Simulation summary

[r2SCAN] TbTiGe (terbium titanium germanide) (I4/mmm, tetragonal): reflectivity for light of wavelength 450 nm = 41 %, reflectivity for light of wavelength 550 nm = 49 %, reflectivity for light of wavelength 633 nm = 48 %, reflectivity for light of wavelength 650 nm = 48 %
[r2SCAN] Ta4Nb3Pd (P4/mmm): reflectivity for light of wavelength 450 nm = 50 %, reflectivity for light of wavelength 550 nm = 58 %, reflectivity for light of wavelength 633 nm = 63 %, reflectivity for light of wavelength 650 nm = 64 %
[r2SCAN] MoNiPt2 (Pmmm): reflectivity for light of wavelength 450 nm = 70 %, reflectivity for light of wavelength 550 nm = 69 %, reflectivity for light of wavelength 633 nm = 66 %, reflectivity for light of wavelength 650 nm = 66 %
[r2SCAN] intermetallic CaAu9Al2 (I41/amd, tetragonal): reflectivity for light of wavelength 450 nm = 59 %, reflectivity for light of wavelength 550 nm = 78 %, reflectivity for light of wavelength 633 nm = 82 %, reflectivity for light of wavelength 650 nm = 83 %
[r2SCAN] intermetallic La3Ag4Al2 (C2/m, monoclinic): reflectivity for light of wavelength 450 nm = 50 %, reflectivity for light of wavelength 550 nm = 56 %, reflectivity for light of wavelength 633 nm = 61 %, reflectivity for light of wavelength 650 nm = 62 %
[r2SCAN+rVV10] InGa2Te4 (indium gallium telluride) (P-42m, tetragonal): reflectivity for light of wavelength 450 nm = 35 %, reflectivity for light of wavelength 550 nm = 31 %, reflectivity for light of wavelength 633 nm = 27 %, reflectivity for light of wavelength 650 nm = 26 %
[r2SCAN] CaZr4Rh5 (P4/mmm): reflectivity for light of wavelength 450 nm = 38 %, reflectivity for light of wavelength 550 nm = 39 %, reflectivity for light of wavelength 633 nm = 48 %, reflectivity for light of wavelength 650 nm = 50 %
[r2SCAN] Ba2PdZn3Ge4 (barium palladium zinc germanide) (P-4m2, tetragonal): reflectivity for light of wavelength 450 nm = 53 %, reflectivity for light of wavelength 550 nm = 48 %, reflectivity for light of wavelength 633 nm = 45 %, reflectivity for light of wavelength 650 nm = 45 %
[r2SCAN] MgCu2-type TmAl2: reflectivity for light of wavelength 450 nm = 62 %, reflectivity for light of wavelength 550 nm = 67 %, reflectivity for light of wavelength 633 nm = 63 %, reflectivity for light of wavelength 650 nm = 62 %
[r2SCAN] intermetallic Ag3Zn8Ga2 (R-3m, rhombohedral): reflectivity for light of wavelength 450 nm = 76 %, reflectivity for light of wavelength 550 nm = 77 %, reflectivity for light of wavelength 633 nm = 76 %, reflectivity for light of wavelength 650 nm = 76 %
[r2SCAN] intermetallic ScZrAu2Ga2 (P-6m2, hexagonal): reflectivity for light of wavelength 450 nm = 48 %, reflectivity for light of wavelength 550 nm = 52 %, reflectivity for light of wavelength 633 nm = 54 %, reflectivity for light of wavelength 650 nm = 55 %
[r2SCAN] intermetallic YCo2Zn5 (Immm, orthorhombic): reflectivity for light of wavelength 450 nm = 59 %, reflectivity for light of wavelength 550 nm = 66 %, reflectivity for light of wavelength 633 nm = 70 %, reflectivity for light of wavelength 650 nm = 70 %
[r2SCAN] intermetallic TiTaMo2 (Fm-3m, cubic): reflectivity for light of wavelength 450 nm = 51 %, reflectivity for light of wavelength 550 nm = 50 %, reflectivity for light of wavelength 633 nm = 52 %, reflectivity for light of wavelength 650 nm = 53 %
[r2SCAN] EuRuGe (europium ruthenium germanide) (P4/nmm, tetragonal): reflectivity for light of wavelength 450 nm = 43 %, reflectivity for light of wavelength 550 nm = 41 %, reflectivity for light of wavelength 633 nm = 47 %, reflectivity for light of wavelength 650 nm = 48 %
[r2SCAN+rVV10] EuAuSb (europium gold antimonide) (P63/mmc, hexagonal): reflectivity for light of wavelength 450 nm = 49 %, reflectivity for light of wavelength 550 nm = 52 %, reflectivity for light of wavelength 633 nm = 50 %, reflectivity for light of wavelength 650 nm = 49 %
[r2SCAN] Fe7CoN2 (iron cobalt nitride) (Fm-3m, cubic): reflectivity for light of wavelength 450 nm = 47 %, reflectivity for light of wavelength 550 nm = 46 %, reflectivity for light of wavelength 633 nm = 47 %, reflectivity for light of wavelength 650 nm = 47 %
[r2SCAN] MgRu2Sn2 (P4/mbm): reflectivity for light of wavelength 450 nm = 37 %, reflectivity for light of wavelength 550 nm = 48 %, reflectivity for light of wavelength 633 nm = 50 %, reflectivity for light of wavelength 650 nm = 50 %
[r2SCAN] intermetallic Mn2FePt (I-4m2, tetragonal): reflectivity for light of wavelength 450 nm = 56 %, reflectivity for light of wavelength 550 nm = 54 %, reflectivity for light of wavelength 633 nm = 52 %, reflectivity for light of wavelength 650 nm = 51 %
[r2SCAN] intermetallic ScInAl2 (P4/mmm, tetragonal): reflectivity for light of wavelength 450 nm = 64 %, reflectivity for light of wavelength 550 nm = 66 %, reflectivity for light of wavelength 633 nm = 63 %, reflectivity for light of wavelength 650 nm = 62 %
[r2SCAN] Sc2AlGe2 (scandium aluminum germanide) (C2/m, monoclinic): reflectivity for light of wavelength 450 nm = 51 %, reflectivity for light of wavelength 550 nm = 52 %, reflectivity for light of wavelength 633 nm = 53 %, reflectivity for light of wavelength 650 nm = 54 %
[r2SCAN] HfNbSi2As2 (P4mm): reflectivity for light of wavelength 450 nm = 52 %, reflectivity for light of wavelength 550 nm = 48 %, reflectivity for light of wavelength 633 nm = 45 %, reflectivity for light of wavelength 650 nm = 44 %
[r2SCAN] intermetallic Ba2Pt4Ga3Al (P-4m2, tetragonal): reflectivity for light of wavelength 450 nm = 49 %, reflectivity for light of wavelength 550 nm = 58 %, reflectivity for light of wavelength 633 nm = 66 %, reflectivity for light of wavelength 650 nm = 65 %
[r2SCAN] AgCu2O4 (silver copper oxide) (I41/a, tetragonal): reflectivity for light of wavelength 450 nm = 55 %, reflectivity for light of wavelength 550 nm = 43 %, reflectivity for light of wavelength 633 nm = 38 %, reflectivity for light of wavelength 650 nm = 37 %
[r2SCAN] intermetallic ScHf2Co (Pnma, orthorhombic): reflectivity for light of wavelength 450 nm = 52 %, reflectivity for light of wavelength 550 nm = 55 %, reflectivity for light of wavelength 633 nm = 56 %, reflectivity for light of wavelength 650 nm = 56 %
[r2SCAN] intermetallic NaLaGa4 (P-6m2, hexagonal): reflectivity for light of wavelength 450 nm = 62 %, reflectivity for light of wavelength 550 nm = 62 %, reflectivity for light of wavelength 633 nm = 64 %, reflectivity for light of wavelength 650 nm = 63 %
[r2SCAN] intermetallic Pt2InBi2 (P21/m, monoclinic): reflectivity for light of wavelength 450 nm = 52 %, reflectivity for light of wavelength 550 nm = 59 %, reflectivity for light of wavelength 633 nm = 60 %, reflectivity for light of wavelength 650 nm = 61 %
[r2SCAN] Mo4GaSnC2 (molybdenum gallium tin carbide) (P-6m2, hexagonal): reflectivity for light of wavelength 450 nm = 48 %, reflectivity for light of wavelength 550 nm = 46 %, reflectivity for light of wavelength 633 nm = 61 %, reflectivity for light of wavelength 650 nm = 63 %
[r2SCAN] intermetallic Zr6SnBi2 (P-62m, hexagonal): reflectivity for light of wavelength 450 nm = 37 %, reflectivity for light of wavelength 550 nm = 46 %, reflectivity for light of wavelength 633 nm = 63 %, reflectivity for light of wavelength 650 nm = 64 %
[r2SCAN] intermetallic Y2Cu3Ga5 (P-4m2, tetragonal): reflectivity for light of wavelength 450 nm = 48 %, reflectivity for light of wavelength 550 nm = 52 %, reflectivity for light of wavelength 633 nm = 54 %, reflectivity for light of wavelength 650 nm = 54 %
[r2SCAN] Pt8In2P (platinum indium phosphide) (P4/mmm, tetragonal): reflectivity for light of wavelength 450 nm = 61 %, reflectivity for light of wavelength 550 nm = 63 %, reflectivity for light of wavelength 633 nm = 65 %, reflectivity for light of wavelength 650 nm = 65 %
[r2SCAN] GdTaSi (P4/nmm): reflectivity for light of wavelength 450 nm = 47 %, reflectivity for light of wavelength 550 nm = 49 %, reflectivity for light of wavelength 633 nm = 48 %, reflectivity for light of wavelength 650 nm = 48 %
[r2SCAN+rVV10] intermetallic SrCuBi2 (P4/nmm, tetragonal): reflectivity for light of wavelength 450 nm = 35 %, reflectivity for light of wavelength 550 nm = 31 %, reflectivity for light of wavelength 633 nm = 54 %, reflectivity for light of wavelength 650 nm = 57 %